Within r²SCAN, Ag₄ZnIn₇ [P3̄m1, trigonal] is found to have a N(EF) of 0.35 per eV per atom.
Within r²SCAN, Pd₃Au₁₃ [Amm2, orthorhombic] is found to have a N(EF) of 0.30 per eV per atom.